Simulation summary

HSE06 hybrid DFT gives Hf substituting for Zr in ZrTiAu6 (space group C2/m) (1 in 4) a substitution energy E_sub of 0.13 eV.
DFT-LDA predicts that Au at the Al position (Au_Al) in chalcopyrite CuAlS2 (space group I-42d) (substituted fraction x = 1/8) (remark: doubtful: it includes the strain energy of another functional's geometry) has a substitution energy E_sub of 3.58 eV.
r2SCAN meta-GGA predicts that Mg at the Al position (Mg_Al) (site 3 of 3) in ordered Ga2.5Al1.5N3P (space group Cm) (substituted fraction x = 1/6) has a substitution energy E_sub of 1.04 eV.
rev-vdW-DF2 predicts that Rh at the Sc position (Rh_Sc) in rock-salt ScN (substituted fraction x = 1/27) (remark: doubtful: it includes the strain energy of another functional's geometry) has a substitution energy E_sub of 4.71 eV.
OFR2 predicts that Pt at the Ti position (Pt_Ti) in TiAu2 (space group I4/mmm) (substituted fraction x = 1/9) (remark: doubtful: it includes the strain energy of another functional's geometry) has a substitution energy E_sub of 1.98 eV.
PET-OMAD-S (machine-learned potential) gives Sn substituting for Mg (site 1 of 2) in Ba5SrMg4 (space group P4/mmm) (1 in 16) a substitution energy E_sub of -1.39 eV.
r2SCAN meta-GGA gives Sb at the Ge position (Sb_Ge) in ordered Mg2IrGe0.5Si0.5 (space group P-6m2) (substituted fraction x = 1/4) a substitution energy E_sub of 0.54 eV.
SevenNet-l3i5 (machine-learned potential) predicts that P at the N position (P_N) (site 2 of 3) in Nb3CN2 (space group P-6m2) (substituted fraction x = 1/16) has a substitution energy E_sub of 2.20 eV.
r2SCAN meta-GGA gives Ti substituting for Sc (site 2 of 3) in Sc3HfC2Sb2 (space group P3m1) (1 in 12) a substitution energy E_sub of 0.36 eV.
r2SCAN+D3(BJ) gives Pb at the In position (Pb_In) (site 1 of 2) in ordered In0.5Ga0.5Se0.25Te0.75 (space group P3m1) (substituted fraction x = 1/8) a substitution energy E_sub of 1.09 eV.
PET-MAD-S 1.6 (machine-learned potential) predicts that Rh substituting for Zr (6-fold site) in hexagonal ZrO (space group P-62m) (1 in 18) has a substitution energy E_sub of 4.49 eV.
r2SCAN+rVV10 predicts that Ag at the Pd position (Ag_Pd) in BaPd2Al3 (space group P6/mmm) (substituted fraction x = 1/12) has a substitution energy E_sub of 1.07 eV.
r2SCAN meta-GGA gives Zr substituting for Pd in pyrite-type PdN2 (space group Pa-3) (1 in 16) (remark: doubtful) a substitution energy E_sub of -2.42 eV.
DFT (PBEsol) gives H at the O position (H_O) in LiNbO3-type MgTiO3 (substituted fraction x = 1/24) a substitution energy E_sub of 5.04 eV.
r2SCAN+SOC predicts that Cu at the Pd position (Cu_Pd) (next to 2 Mo and 10 Pd) in MoPd7 (space group Fmmm) (substituted fraction x = 1/28) (remark: doubtful: it includes the strain energy of another functional's geometry) has a substitution energy E_sub of 0.26 eV.
PET-OMat-S (machine-learned potential) predicts that Fe at the Mn position (Fe_Mn) in Mn4Al13Si4 (space group I-4m2) (substituted fraction x = 1/8) has a substitution energy E_sub of 0.17 eV.